Calculated properties

| crystal | method | remark | conduction offset (film less substrate) [eV] |
|---|---|---|---|
| Ca₃VN₃ (100) [Cmcm]/Sr₃BiN (100) [Pm3̄m] stack | r2SCAN+rVV10 with HSE06 band edges | - | 0.82 |
| ZnAs₂ (100) [P2₁/c]/Sr₃BiN (110) [Pm3̄m] stack | r2SCAN+rVV10 with HSE06 band edges | - | -0.32 |
| F-43m CdS(110) on I-42d CuGaTe2(110) | HSE06 | this method missed its lab check | -0.81 |
| I-42d CuInSe2(110) on I-42d CuInS2(110) | r2SCAN+rVV10 with dielectric-dependent hybrid r2SCAN band edges | this method missed its lab check | -0.19 |
| Si (111) [Fd3̄m]/GeSb₂Te₄ (0001) [R3̄m] stack | r2SCAN+rVV10 with HSE06 band edges | - | 0.809 |
| Si (110) [Fd3̄m]/ZnS (110) [F4̄3m] stack | r2SCAN+rVV10 with dielectric-dependent hybrid r2SCAN band edges | this method missed its lab check | -0.84 |
| I-42d CuAlSe2(101) on I-42d MgGeP2(101), fit 2 | r2SCAN+rVV10 with dielectric-dependent hybrid r2SCAN band edges | this method missed its lab check | 0.29 |